- GdCo2GeSi [I4mm, #107]: PBE unit cell volume (Z = 2) 154.8 Å³
- D019 Co3Pt [P63/mmc]: r2SCAN unit cell volume (8 atoms) 95.92 Å³, volume per atom 11.99 Å³